Calculated properties

Within r2SCAN+U+rVV10, MnH₂Br₄ in P1̄ is found to have an energy above hull of 29 meV/atom and a density of 3.81 g/cm³.

N-type carriers in Cu₂MoTe₄ in I4̄2m was studied in r2SCAN + spin-orbit coupling (remark: The undoped crystal's own electrons and holes change the coefficient by 10 μV/K or more up to 10¹⁹ per cm³ at 600 K and up to 10²⁰ at 900 K, and the second set's often at heavier doping and lower temperature too. Those values, of which some even have their sign reversed, hang on the gap, and on giving electrons and holes the same relaxation time. r2SCAN usually makes a gap too narrow. HSE06 gives these bands a gap of 0.71 eV), where its Seebeck coefficient at 900 K (doping 1e+18 per cm³) equals 134 μV/K, its Seebeck coefficient at 900 K (doping 1e+19 per cm³) equals 61 μV/K, its Seebeck coefficient at 900 K (doping 1e+20 per cm³) equals -295 μV/K and its Seebeck coefficient at 900 K (doping 1e+21 per cm³) equals -190 μV/K.

non-crystalline silicon lanthanum magnesium oxide (Si₀.₅₂La₀.₂₅Mg₀.₂₃O₁.₆₄₅) was studied in r2SCAN+rVV10 (remark: a learned potential made the glass), where its harmonic heat capacity (100 K) equals 0.219 J/(g K), its harmonic heat capacity (150 K) equals 0.332 J/(g K), its harmonic heat capacity (200 K) equals 0.421 J/(g K), its harmonic heat capacity (250 K) equals 0.491 J/(g K), its harmonic heat capacity (300 K) equals 0.547 J/(g K) and its harmonic heat capacity (400 K) equals 0.627 J/(g K).

Within r²SCAN, Rh2PtInB in P4/mmm is found to have a field gradient Vzz (Rh) of 2.93 ×10²¹ V/m², a field gradient Vzz (In) of -1.97 ×10²¹ V/m², a field gradient's asymmetry (In) of 0.00, a quadrupole coupling size (In) of 36.8 MHz and a highest NQR line (In) of 6.14 MHz.

Within r²SCAN, an oxygen-for-nitrogen substitution next to a carbon-for-boron substitution in BN in F4̄3m (remark: C_B–O_N(-3) has rearranged away from the named sites; some electrons of C_B–O_N(-3) may be the host's own) is found to have a metastable transition level above valence band (-2/-3) of 5.06 eV.

MoCuNi₂ in Pmm2 was studied in PBEsol, where its density of states within about 0.2 eV of the Fermi level equals 1.005 states/eV per atom, its mean Fermi velocity equals 2.700 10⁵ m/s, its shear modulus (Hill average) equals 60.41 GPa, its Young's modulus (Hill average) equals 166.6 GPa, its Drude plasma energy (mean over directions) equals 4.795 eV and its resistivity times mean free path, ρλ (mean over directions) equals 7.857 10⁻¹⁶ Ω m².

Within PBEsol, TiAuSi₂ in P4/mmm is found to have a density of states within about 0.2 eV of the Fermi level of 0.564 states/eV per atom, a mean Fermi velocity of 3.922 10⁵ m/s, a Drude plasma energy (mean over directions) of 5.015 eV, a Drude plasma energy (in the basal plane) of 4.730 eV, a Drude plasma energy (along c) of 5.540 eV and a resistivity times mean free path, ρλ (mean over directions) of 11.83 10⁻¹⁶ Ω m².

Within r²SCAN, CdTi₂C in R3m is found to have a density of states within about 0.2 eV of the Fermi level of 0.551 states/eV per atom and a mean Fermi velocity of 3.433 10⁵ m/s.

Ti3SiC2 on ZnS(110) was studied in r²SCAN, where its interface energy equals -0.954 J/m².

Within r2SCAN+rVV10, tetragonal LaCuOS(001) covered by tetragonal YSi₂(001) (remark: this method failed a lab check: work of separation) is found to have a work of separation of 2.32 J/m².

Within r2SCAN with HSE06 band edges, an indium interstitial in bixbyite In₂O₃ (remark: further charges may be stable) is found to have a transition level above valence band (+3/+2) of 2.48 eV and a transition level below conduction band (+3/+2) of 0.11 eV.

Within r2SCAN shifted to the HSE06 gap, NaPa₂WO₈ in Cmmm is found to have a refractive index at long wavelengths of 2.32, an electronic permittivity of 5.36, a refractive index at 589 nm of 2.95, a birefringence at long wavelengths of 0.331, a birefringence at 589 nm of 1.380 and an onset of direct absorption at 1 per μm of 1.37 eV.

Within r²SCAN, Mn₂FeSnN in P4/mmm is found to have a sizes of spin moments (with spin-orbit coupling, Mn) of 3.16 μB, a sizes of spin moments (with spin-orbit coupling, Fe) of 2.46 μB and a net spin moment (with spin-orbit coupling) of 2.68 μB per formula unit.

Within r²SCAN, YV₂Co₁₀ in Immm is found to have a net magnetic moment of 1.1 μB per atom. When YV2Co10 (ThMn12 type, I4/mmm) is measured, the saturation moment per atom is 0.553 μB (77 K).

Within r²SCAN, VRh₂Pt in Ama2 is found to have a net magnetic moment of 0.0 μB per atom.

KHg2Np3Cl12 in C2/m was studied in r2SCAN+U, where its electrons per atom (filled shells, K 3p) equals 6.0, its band centre from the valence band top (filled shells, K 3p) equals -12.85 eV, its electrons per atom (filled shells, Hg 5d) equals 10, its band centre from the valence band top (filled shells, Hg 5d) equals -4.19 eV, its electrons per atom (filled shells, Np 6d) equals 1.9 and its electrons per atom (filled shells, Np 5f) equals 3.9.

TaNb2S6H3 in Cm was studied in DSH, where its calculated band gap equals 2.6 eV.

Ga4Al2P3As3 in P-4m2 (+4.5% uniaxial strain along [100], other dimensions held) was studied in r²SCAN, where its mean distance to the nearest neighbour equals 2.424 Å, its shortest distance from As to its first shell of neighbours equals 2.453 Å and its longest distance from As to its first shell of neighbours equals 2.494 Å.

Within HSE06, TiPt₆Pd in P4/mmm (+2% biaxial (001) strain at constant perpendicular cell length) is found to have a calculated band gap of 0.0 eV.

Within r²SCAN, ScMgPtZn in F-43m is found to have a volume of 17 Å³ per atom.

Pb₂UF₈ in I4/mmm was studied in r2SCAN+U, where its electrons per atom (filled shells, Pb 6s) equals 1.9, its band centre from the valence band top (filled shells, Pb 6s) equals -6.16 eV, its electrons per atom (filled shells, Pb 6p) equals 0.6, its band centre from the valence band top (filled shells, Pb 6p) equals -5.37 eV, its electrons per atom (filled shells, U 6d) equals 1.1 and its band centre from the valence band top (filled shells, U 6d) equals -5.65 eV.

Within HSE06, BiScCl₆ in C2 is found to have a calculated band gap of 4.9 eV.

Within r²SCAN, Li₂ZrO₃ in C2/m is found to have a shear modulus of 45 GPa and a Young's modulus of 117 GPa.

Within PBEsol, Ag8Al7HfTe16 in I-4 is found to have a formation energy of -0.3 eV per atom.

Within HSE06 + spin-orbit coupling, InP/MgSe on InP(110) is found to have a hole barrier from the first layer into the second of 1.40 eV, a calculated first layer's gap of 1.38 eV and a calculated second layer's gap of 3.53 eV.

Within r²SCAN, Mg4Pt2AlSi in P-6m2 is found to have a mean interband ε2 from 800 to 2500 nm of 15.

Within an estimate of Ce³⁺'s light (r2SCAN+U ΔSCF and a learned potential's force constants, scaled to measurement), CaAl2Se2S2 in Cccm is found to have an estimated energy of Ce³⁺'s 5d-4f emission of 2.98 eV.

TaNb₆Sb in Pm3̄ was studied in r²SCAN, where its interband ε2 (3 eV) equals 19 and its interband ε2 (5 eV) equals 12.

Within r2SCAN+rVV10 and r2SCAN, Cs2YbCl4 in I4/mmm is found to have a strongest infrared line of 263 cm-1, a strongest infrared line's intensity of 191 km/mol, a total infrared intensity of 693 km/mol and a highest polar longitudinal frequency of 278 cm-1.

Within r²SCAN, NiAl in R-3 is found to have an electrons per atom (filled shells, Ni 3d) of 8.9, a band centre from the Fermi level (filled shells, Ni 3d) of -2.50 eV, an electrons per atom (filled shells, Al 3p) of 2.4 and a band centre from the Fermi level (filled shells, Al 3p) of -4.61 eV.

Within HSE06, a (101̄4)-oriented surface of ScIn(BO₃)₂ in R3̄ (top layer 2 O, then ScInB₂O₂, from the bulk band edges) is found to have a surface ionization energy of 8.4 eV.

single-layer MoS₂ on an Al(111) electrode was studied in r2SCAN+rVV10, where its unrelaxed work of separation equals 0.420 J/m², its spacing equals 3.14 Å, its work function of the contact equals 4.13 eV and its change of vacuum level on adding the sheet equals 0.465 eV.